SrNi (space group Cmcm) was studied in r2SCAN, where its states at the Fermi level per eV per atom of its element (Sr 4d) equals 0.30 and its states at the Fermi level per eV per atom of its element (Ni 3d) equals 0.56.

Within r2SCAN, Ca3MgZn (space group Cmcm) is found to have a states at the Fermi level per eV per atom of its element (Ca 3d) of 0.80 and a states at the Fermi level per eV per atom of its element (Zn 3d) of 0.004.

Ti4Cr2Ge3C3 (space group C2/c, monoclinic) was studied in r2SCAN, where its states at the Fermi level per eV per atom of its element (Ti 3d) equals 1.12, its states at the Fermi level per eV per atom of its element (Cr 3d) equals 1.29, its states at the Fermi level per eV per atom of its element (Ge 4s) equals 0.027, its states at the Fermi level per eV per atom of its element (Ge 4p) equals 0.21 and its states at the Fermi level per eV per atom of its element (C 2p) equals 0.081.

Within r2SCAN, LaNiSb (space group P-6m2, hexagonal) is found to have a states at the Fermi level per eV per atom of its element (La 5d) of 0.83, a states at the Fermi level per eV per atom of its element (La 4f) of 0.053, a states at the Fermi level per eV per atom of its element (Ni 3d) of 0.23, a states at the Fermi level per eV per atom of its element (Sb 5s) of 0.007 and a states at the Fermi level per eV per atom of its element (Sb 5p) of 0.19.

Within r2SCAN, HfCuAl (space group Amm2, orthorhombic) is found to have a states at the Fermi level per eV per atom of its element (Hf 5d) of 1.05, a states at the Fermi level per eV per atom of its element (Cu 3d) of 0.15 and a states at the Fermi level per eV per atom of its element (Al 3p) of 0.22.

Within r2SCAN+rVV10, HfSnBi (space group P4/nmm) is found to have a states at the Fermi level per eV per atom of its element (Hf 5d) of 0.62, a states at the Fermi level per eV per atom of its element (Sn 5s) of 0.035, a states at the Fermi level per eV per atom of its element (Sn 5p) of 0.20, a states at the Fermi level per eV per atom of its element (Bi 6s) of 0.021 and a states at the Fermi level per eV per atom of its element (Bi 6p) of 0.32.

ZrAu2Zn (space group Fm-3m, cubic) was studied in r2SCAN, where its states at the Fermi level per eV per atom of its element (Zr 4d) equals 0.90, its states at the Fermi level per eV per atom of its element (Au 5d) equals 0.093 and its states at the Fermi level per eV per atom of its element (Zn 3d) equals 0.005.

Ni3Pd3Pt (space group R-3, rhombohedral) was studied in r2SCAN, where its states at the Fermi level per eV per atom of its element (Ni 3d) equals 1.18, its states at the Fermi level per eV per atom of its element (Pd 4d) equals 0.61 and its states at the Fermi level per eV per atom of its element (Pt 5d) equals 0.58.

LaZrCo (space group P4/nmm, tetragonal) was studied in r2SCAN, where its states at the Fermi level per eV per atom of its element (La 5d) equals 0.87, its states at the Fermi level per eV per atom of its element (La 4f) equals 0.090, its states at the Fermi level per eV per atom of its element (Zr 4d) equals 0.75 and its states at the Fermi level per eV per atom of its element (Co 3d) equals 0.51.

Ti3Mo2In (space group P4/mmm) was studied in r2SCAN, where its states at the Fermi level per eV per atom of its element (Ti 3d) equals 0.76, its states at the Fermi level per eV per atom of its element (Mo 4d) equals 0.82, its states at the Fermi level per eV per atom of its element (In 5s) equals 0.020 and its states at the Fermi level per eV per atom of its element (In 5p) equals 0.34.

DyRhZn (space group Pnma, orthorhombic) was studied in r2SCAN, where its states at the Fermi level per eV per atom of its element (Dy 5d) equals 0.54, its states at the Fermi level per eV per atom of its element (Rh 4d) equals 0.29 and its states at the Fermi level per eV per atom of its element (Zn 3d) equals 0.008.

Within r2SCAN, beta-lithium aluminide is found to have a states at the Fermi level per eV per atom of its element (Al 3p) of 0.13.